Computed values

Fe5Zn4Si (P4/mmm, no. 123) / r²SCAN (remark: doubtful: it includes the strain energy of another functional's geometry) / formation energy 0.04 eV per atom